Calculated properties

1. RhAl₃ [Pm-3m, no. 221]: PW91 unit cell volume (Z = 1) 58.52 Å³, volume per atom 14.63 Å³
2. ZnBe₃₁O₃₂ [P3m1, no. 156]: r²SCAN volume of the unit cell 446.7 Å³, number of formula units Z 1